Simulation summary

Crystal; Method; Remark; n-type Schottky barrier [eV]; p-type Schottky barrier [eV]
P63/mmc Os(0001) on I4/mmm K2HgO2(110); r²SCAN+rVV10 with HSE06 band edges; this method failed a lab check: a barrier's change between two metals on one substrate; 0.44; 2.85
TaRh3/Ge(110) interface; r²SCAN with HSE06 band edges; this method failed its lab check; 0.57; 0.09
ZrIr2/β-Ga2O3(001) interface; r²SCAN with HSE06 band edges; this method failed its lab check; 0.05; 4.13
TiN(110) contact to monolayer WSSe (Se side down); r²SCAN+rVV10 with HSE06 band edges; this method failed a lab check: a barrier's change between two contacts, against spectra; 0.483; 1.45